Simulation summary

| crystal | space group | method | result |
|---|---|---|---|
| La3AlBr3 | #214 | r²SCAN+rVV10 | unit-cell volume 1865 Å³; number of atoms in the cell 56 |
| Zr3VO8 | #71 | DFT (PBE) | unit-cell volume (24 atoms) 295.6 Å³; volume per atom 12.32 Å³ |
| Pb3HgS4 | P4/mmm | DFT (r2SCAN) | unit-cell volume (8 atoms) 203.3 Å³ |
| Lu2Co2Al | Immm | DFT (r2SCAN) | unit-cell volume (10 atoms) 171.0 Å³; volume per atom 17.10 Å³ |
| Al3B3N5As | Amm2 | PET-OMAD-S (machine-learned potential) | unit-cell volume 273.4 Å³; number of formula units Z 2 |
| cubic zirconium monoxide | - | DFT (r2SCAN) | unit-cell volume (8 atoms) 95.76 Å³ |
| lanthanum titanium trioxide (LaTiO3) | #74 | DFT (PBEsol) | unit-cell volume 239.6 Å³; number of atoms in the cell 20; volume per atom 11.98 Å³ |
| CaBiS2Br | #12 | PET-MAD-S 1.6+D3(BJ) (machine-learned potential) | unit-cell volume (20 atoms) 538.9 Å³ |
| cubic ceria | - | DFT (r2SCAN) | unit-cell volume 160.8 Å³; number of formula units Z 4; volume per atom 13.40 Å³ |
| VRhGe | #216 | DFT (r2SCAN) | unit-cell volume 190.7 Å³; number of atoms in the cell 12; volume per atom 15.89 Å³ |
| palladium (Pd) | #166 | GFN1-xTB (tight binding) | unit-cell volume (hexagonal axes) 143.0 Å³; number of atoms in the cell 9 |
| Mn4Ta2O9 | #165 | DFT (r2SCAN) | unit-cell volume 347.7 Å³; number of atoms in the cell 30 |
| PtCo2Ge6 | #71 | PET-OMat-S (machine-learned potential) | unit-cell volume 292.0 Å³; number of atoms in the cell 18 |
| Nb3CrMo4 | #123 | DFT (PBEsol) | unit-cell volume 124.7 Å³; number of atoms in the cell 8; volume per atom 15.58 Å³ |
| Ni8Zn6Te | #123 | DFT (r2SCAN) | unit-cell volume 186.9 Å³; number of formula units Z 1 |
| Mg8PdCu2 | Immm | DFT (r2SCAN) | unit-cell volume 404.4 Å³; number of atoms in the cell 22; volume per atom 18.38 Å³ |